DFT results

r2SCAN+rVV10 predicts that Ga₂Te₅ (C2/m) has a molar heat capacity at constant volume at 50 K of 86.8 J/(mol K), a molar heat capacity at constant volume at 100 K of 136.5 J/(mol K), a molar heat capacity at constant volume at 200 K of 163.1 J/(mol K), a molar heat capacity at constant volume at 298 K of 169.4 J/(mol K), a molar heat capacity at constant volume at 600 K of 172.9 J/(mol K) and a molar heat capacity at constant volume at 1000 K of 174.3 J/(mol K).
r2SCAN meta-GGA gives RhInF₆ (R3̄) a molar heat capacity at constant volume at 50 K of 31.2 J/(mol K), a molar heat capacity at constant volume at 100 K of 78.4 J/(mol K), a molar heat capacity at constant volume at 200 K of 136.0 J/(mol K), a molar heat capacity at constant volume at 298 K of 164.0 J/(mol K), a molar heat capacity at constant volume at 600 K of 188.8 J/(mol K) and a molar heat capacity at constant volume at 1000 K of 195.2 J/(mol K).
r2SCAN meta-GGA gives IrPdCuSn (F-43m) an energy above hull (E_hull) of 64 meV per atom, an atomisation energy per atom of 4.79 eV per atom, a total DOS at the Fermi energy of 0.46 per eV per atom, an unenhanced Sommerfeld coefficient γ of 4.28 mJ/(mol K²), a theoretical density of 13.21 g/cm³ and a spin-orbit-corrected formation energy per atom of -0.184 eV per atom.
r2SCAN meta-GGA predicts that TaInCa₂O₆ (P2₁/c) has a molar heat capacity at constant volume at 50 K of 29 J/(mol K), a molar heat capacity at constant volume at 100 K of 86 J/(mol K), a molar heat capacity at constant volume at 200 K of 161 J/(mol K), a molar heat capacity at constant volume at 298 K of 198 J/(mol K), a molar heat capacity at constant volume at 600 K of 234 J/(mol K) and a molar heat capacity at constant volume at 1000 K of 243 J/(mol K).
r2SCAN meta-GGA predicts that Sn₃PdLa₃Ge₂ (P6̄2m) has an energy above hull (E_hull) of 82 meV per atom, an atomisation energy per atom of 4.51 eV per atom, a total DOS at the Fermi energy of 0.48 per eV per atom, an unenhanced Sommerfeld coefficient γ of 10.17 mJ/(mol K²), a theoretical density of 7.39 g/cm³ and a spin-orbit-corrected formation energy per atom of -0.800 eV per atom.
r2SCAN+rVV10 predicts that amorphous arsenic-tellurium-selenium (10 at.% As, 30 at.% Te and 60 at.% Se) (remark: a learned potential made the glass) has a phonon entropy Sph (T = 300 K) of 5.59 k_B per atom and a zero-point energy of 21.7 meV per atom.
r2SCAN meta-GGA predicts that Zr₃Sc (Pmmn) has an energy above hull (E_hull) of 10 meV per atom, an atomisation energy per atom of 5.28 eV per atom, a total DOS at the Fermi energy of 0.71 per eV per atom, an unenhanced Sommerfeld coefficient γ of 6.72 mJ/(mol K²) and a theoretical density of 5.61 g/cm³.
r2SCAN meta-GGA predicts that Pt₁₅Pd₄Ir (P4/mmm) has an energy above hull (E_hull) of 16 meV per atom, an atomisation energy per atom of 5.44 eV per atom, a total DOS at the Fermi energy of 1.64 per eV per atom, an unenhanced Sommerfeld coefficient γ of 77.4 mJ/(mol K²), a theoretical density of 19.44 g/cm³ and a spin-orbit-corrected formation energy per atom of -0.013 eV per atom.
PET-OMAD-S (machine-learned potential) gives GaSc₃N (Pm3̄m) a lowest Γ-point phonon frequency excluding acoustic modes (imaginary reported as negative) of 151.1 1/cm, a mean linear thermal expansivity at 300 K of 7.290 ppm/°C, an overall Grueneisen parameter (T = 300 K) of 1.140, a heat capacity Cp at 300 K of 108.40 J/(mol K) and a S at 298.15 K of 125.55 J/(mol K).
r2SCAN+rVV10 gives SnAuLaS (R3̄m) an energy above hull (E_hull) of 124 meV per atom, an atomisation energy per atom of 4.89 eV per atom, a total DOS at the Fermi energy of 0.25 per eV per atom, an unenhanced Sommerfeld coefficient γ of 2.32 mJ/(mol K²), a theoretical density of 7.57 g/cm³ and a spin-orbit-corrected formation energy per atom of -1.247 eV per atom.
PBEsol+DMFT predicts that TiAlO3 (R-3) (+1% biaxial strain in the (0001) plane, other dimensions held) has a coefficient of the T-linear term in the electronic heat capacity of 25.390 mJ/(mol K²).
r2SCAN meta-GGA gives BiZn₁₂ (I4/mmm) an energy above hull (E_hull) of 95 meV per atom, an atomisation energy per atom of 1.44 eV per atom, a total DOS at the Fermi energy of 0.30 per eV per atom, an unenhanced Sommerfeld coefficient γ of 9.4 mJ/(mol K²), a theoretical density of 8.01 g/cm³ and a spin-orbit-corrected formation energy per atom of 0.104 eV per atom.
r2SCAN+rVV10 predicts that amorphous Bi61Al32Ge7 oxide (remark: a learned potential made the glass) has a phonon entropy Sph (T = 300 K) of 2.89 k_B per atom and a zero-point energy of 64.0 meV per atom.
r2SCAN meta-GGA gives Cu2FeSnSe4 (I-42m) a molar heat capacity at constant volume at 50 K of 73.6 J/(mol K), a molar heat capacity at constant volume at 100 K of 138.4 J/(mol K), a molar heat capacity at constant volume at 200 K of 180.0 J/(mol K), a molar heat capacity at constant volume at 298 K of 190.4 J/(mol K), a molar heat capacity at constant volume at 600 K of 196.8 J/(mol K) and a molar heat capacity at constant volume at 1000 K of 198.4 J/(mol K).
r2SCAN meta-GGA predicts that Ga₇CuSr₂ (P4̄m2) has an energy above hull (E_hull) of 9 meV per atom, an atomisation energy per atom of 3.18 eV per atom, a total DOS at the Fermi energy of 0.27 per eV per atom, an unenhanced Sommerfeld coefficient γ of 6.3 mJ/(mol K²) and a theoretical density of 5.97 g/cm³.
r2SCAN meta-GGA gives Hf4ZrN5 (I4/m) an energy above hull (E_hull) of 43 meV per atom, an atomisation energy per atom of 7.40 eV per atom, a total DOS at the Fermi energy of 0.30 per eV per atom, an unenhanced Sommerfeld coefficient γ of 7.1 mJ/(mol K²), a theoretical density of 12.44 g/cm³ and a spin-orbit-corrected formation energy per atom of -1.890 eV per atom.